Q: What does GGA-PBE give for As₂CrY in No. 166?
A: The E_form is -0.78 eV atom⁻¹.

Q: What does GGA-PBEsol give for La₂Zn in No. 139?
A: The E_form is -0.18 eV atom⁻¹.

Task: estimate the HSE06+D3 result for BiCl₃ in No. 147.
Answer: E_form -1.10 eV atom⁻¹
As measured, BiCl3 (phase not stated) has a formation enthalpy of -379 kJ/mol (298 K).

Q: What does GGA-PBE give for PdSTa₃ in No. 129?
A: The E_form is -0.48 eV atom⁻¹.

Q: What does r2SCAN meta-GGA give for ordered CuSe₀.₅S₀.₅ in No. 115?
A: The E_form is -0.24 eV atom⁻¹.

Q: What does r2SCAN+rVV10 give for Br₂Li₂MgTe in No. 36?
A: The E_form is -1.45 eV atom⁻¹.

Task: estimate the GGA-PBE result for LaPtBN in P4/nmm.
Answer: E_form -1.10 eV atom⁻¹

Q: What does r2SCAN meta-GGA give for Na₅SbSn in No. 160?
A: The E_form is -0.32 eV atom⁻¹.

Q: What does vdW-DF3-opt2 give for SrAgBr in P4/nmm?
A: The E_form is -1.11 eV atom⁻¹.

Task: estimate the r2SCAN meta-GGA result for L12 Au₃Li.
Answer: E_form -0.37 eV atom⁻¹

Q: What does r2SCAN meta-GGA give for Co₂GaNb₂Sb in No. 115?
A: The E_form is -0.37 eV atom⁻¹.

Q: What does GGA-PBE give for CaAcRuIr3 in R3m?
A: The E_form is -0.35 eV atom⁻¹.

Q: What does HSE06 hybrid DFT give for Cl₆Cs₂Sb in No. 141?
A: The E_form is -1.47 eV atom⁻¹.

Task: estimate the GGA-PBEsol result for CoIrW in No. 74.
Answer: E_form 0.03 eV atom⁻¹

Task: estimate the r2SCAN+rVV10 result for As₅Ca₄Li₅Mg in No. 160.
Answer: E_form -1.15 eV atom⁻¹

Task: estimate the r2SCAN meta-GGA result for GeMnYb in No. 62.
Answer: E_form -0.63 eV atom⁻¹

Q: What does r2SCAN meta-GGA give for C₃Ca₂Li₂O₉ in No. 155?
A: The E_form is -2.24 eV atom⁻¹.

Q: What does r2SCAN+rVV10 give for CsPt₂S₃ in No. 166?
A: The E_form is -0.82 eV atom⁻¹.

Q: What does r2SCAN meta-GGA give for GaHgLiMg in No. 216?
A: The E_form is -0.23 eV atom⁻¹.

Task: estimate the r2SCAN+rVV10 result for ordered MoSe₁.₅Te₀.₅ in No. 156 (remark: doubtful: it includes the strain energy of another functional's geometry).
Answer: E_form -0.61 eV atom⁻¹

Task: estimate the r2SCAN+U result for MgV2O6 in C222.
Answer: E_form -2.49 eV atom⁻¹
In the lab, MgV2O6 (C2/m) shows a formation enthalpy of -2208.3 kJ/mol (298 K).

Task: estimate the r2SCAN+rVV10 result for RbTl3PbS3 in P21/m.
Answer: E_form -0.66 eV atom⁻¹

Q: What does GGA-PBEsol give for B₃Ru₄Ti₃ in No. 186?
A: The E_form is -0.53 eV atom⁻¹.

Task: estimate the r2SCAN+rVV10 result for rhombohedral Cl₃Cr.
Answer: E_form -1.59 eV atom⁻¹
Measurements on Cl3Cr (phase not stated) find a formation enthalpy of -556.5 kJ/mol, or -1.442 eV/atom (298 K).